crystal  symmetry  system  method  result  observed
A15 AuTa3  -  -  PET-OMAD-S (machine-learned potential)  lowest optical phonon frequency at Γ (imaginary shown as negative) 71.47 cm-1; α_V/3 (300 K) 8.038 ppm/K; heat-capacity-weighted average of the mode Grüneisen parameters at room temperature 2.018; heat capacity C_p at room temperature 98.60 J/(mol K); entropy at 298.15 K 168.12 J/(mol K)  -
PaTl2Te3O12  R-3m  -  r2SCAN  energy above the convex hull 24 meV atom⁻¹; energy of cohesion 4.40 eV per atom; DOS(E_F) 0.09 per eV per atom; bare electronic specific heat coefficient γ 3.8 mJ/(mol K²); crystallographic density D_x 6.77 g/cm³; formation energy with SOC -1.516 eV per atom  -
Ir2Cr  -  (001) film, thickness ≈ 8 Å, indexed as {0001} in the underlying hexagonal cell  PBEsol+DMFT  electronic specific-heat coefficient γ 12.828 mJ/(mol K²)  -
CoIr3  I4/mmm  -  PBEsol+DMFT  electronic specific-heat coefficient γ 15.408 mJ/(mol K²)  -
Tc3MoTa3  Cmmm  -  r2SCAN, harmonic  ω_upper/ω_lower of the lowest phonon gap (r2SCAN, 1 if none) 1; DFT-r2SCAN zero point energy 34.2 meV atom⁻¹; r2SCAN vibrational entropy at 298 K 209.3 J/(mol K)  -
AuLa5Ge3  P-62m  -  r2SCAN  energy above the convex hull 119 meV atom⁻¹; energy of cohesion 4.70 eV per atom; DOS(E_F) 0.49 per eV per atom; bare electronic specific heat coefficient γ 10.35 mJ/(mol K²); crystallographic density D_x 7.19 g/cm³; formation energy with SOC -0.837 eV per atom  -
orthorhombic dimanganese boride (Mn2B)  Fddd  -  r2SCAN+DMFT at 600 K with a fixed double counting  relative DMFT spectral weight of the magnetic ions at the poorer gap edge (taken as 0 for no gap or a gap set by a wide band) 0.00 %; electronic heat capacity coefficient by DMFT 8.19 mJ/(mol K²)  Mn2B (phase not stated): Sommerfeld coefficient 13.761 mJ/(mol K²)
MoRuGe  P-6m2  (11-20) surface, 6.3 Å film  PBEsol+DMFT  electronic specific-heat coefficient γ 7.944 mJ/(mol K²)  -
Fe5Nb3B2  P4/mbm  -  r2SCAN  energy above the convex hull 172 meV atom⁻¹; energy of cohesion 5.68 eV per atom; DOS(E_F) 0.33 per eV per atom; bare electronic specific heat coefficient γ 7.7 mJ/(mol K²); crystallographic density D_x 8.37 g/cm³  -
ScTe3  Cmcm  -  r2SCAN+rVV10, harmonic  ω_upper/ω_lower of the lowest phonon gap (r2SCAN, 1 if none) 1; DFT-r2SCAN zero point energy 20.2 meV atom⁻¹; r2SCAN vibrational entropy at 298 K 174.4 J/(mol K)  -
Y2MgNi4Sn3  P-4m2  -  r2SCAN  energy above the convex hull 65 meV atom⁻¹; energy of cohesion 4.29 eV per atom; DOS(E_F) 0.63 per eV per atom; bare electronic specific heat coefficient γ 14.9 mJ/(mol K²); crystallographic density D_x 6.99 g/cm³; formation energy with SOC -0.459 eV per atom  -
Pd2PtLi  Cmmm  -  PBEsol+DMFT  electronic specific-heat coefficient γ 7.212 mJ/(mol K²)  -